Simulation summary

Ni-Be-Al compound NiBe2Al4 in Cmcm / GGA-PBEsol / magnetic moment 0.00 μB/formula unit
Sc6Ni16Ge7 in Fm-3m / r²SCAN (remark: the magnetic order is undecided) / magnetic moment 0.91 μB/formula unit
Zr3CrAl3Si2 in P-62m / GGA-PBEsol (remark: another spin order may be lower) / magnetic moment 0.92 μB/formula unit
AmGe(PO4)2 in C2/m / r²SCAN / magnetic moment 7.00 μB/formula unit
cobalt manganese germanide (Co2MnGe) in P4/mmm / r²SCAN / magnetic moment 5.0 μB/formula unit
ErOI in P4/nmm / r²SCAN+rVV10 (remark: 4f moments left out) / magnetic moment 0.00 μB/formula unit
SnGe3Te4 in R3m / r²SCAN+rVV10 / magnetic moment 0.00 μB/formula unit
plutonium silicide (PuSi) in Fm-3m / HSE (remark: not the ground state) / magnetic moment 5.07 μB/formula unit
Cs4Hg3ZnGa4Te12 in C2/c / r²SCAN+rVV10 / magnetic moment 0.00 μB/formula unit
vacancy-ordered double perovskite Cs2TeBr6 / r²SCAN+rVV10 / magnetic moment 0.00 μB/formula unit
FeCoPdNi in Pmmm / GGA-PBEsol (remark: another spin order may be lower) / magnetic moment 5.60 μB/formula unit
Rh2NiGe in Fm-3m / r²SCAN / magnetic moment 1.25 μB/formula unit